Computed values

When ZrSi$_{2}$O$_{6}$ (C222, orthorhombic) is calculated with PET-MAD-S 1.6 (machine-learned potential), the conventional cell volume is 306.2 Å³ and the number of atoms in the cell is 18.
When Cu$_{2}$ZnSnS$_{2}$Te$_{2}$ (Fmm2, orthorhombic) is calculated with r²SCAN, the cell volume V is 768.5 Å³ and the number of atoms in the cell is 32.
We ran r²SCAN on TaOs (Pmma, orthorhombic) and found that its volume of the conventional unit cell (4 atoms) is 64.08 Å³ and its volume per atom is 16.02 Å³.
When BaMgO$_{2}$ (R-3m, rhombohedral) is calculated with r²SCAN, the unit cell volume (hexagonal axes) is 176.8 Å³ and the number of formula units Z is 3.
We ran r²SCAN on CuMg$_{3}$Ni$_{3}$O$_{8}$ (P-1, triclinic) and found that its unit cell volume (15 atoms) is 143.4 Å³.
We ran PBEsol on KCN (Pmmn, orthorhombic) and found that its cell volume (6 atoms) is 132.7 Å³.
We ran PET-OMAD-S (machine-learned potential) on ordered Zr$_{0.5}$Ti$_{0.5}$GeO$_{4}$ (Immm, orthorhombic) and found that its conventional cell volume is 252.2 Å³ and its number of atoms in the cell is 24.
We ran r2SCAN+rVV10 on PbSnTeSe (P4/nmm) and found that its unit cell volume is 243.5 Å³ and its number of atoms in the cell is 8.
We ran revPBE+D3 on InSb$_{2}$Se$_{4}$Br (C2/m, monoclinic) and found that its unit cell volume (Z = 4) is 843.2 Å³.
When Pt$_{8}$AsTe$_{7}$ (R3m, rhombohedral) is calculated with r²SCAN, the cell volume V (hexagonal axes) is 1116 Å³, the number of atoms in the cell is 48 and the volume per atom is 23.26 Å³.
We ran PET-MAD-S 1.6 (machine-learned potential) on K4Zn4As2BiSb (I4mm) and found that its unit cell volume is 647.4 Å³ and its number of formula units Z is 2.
When K$_{2}$Si$_{2}$O$_{5}$ (Cc, monoclinic) is calculated with r²SCAN, the volume of the unit cell (108 atoms) is 1655 Å³.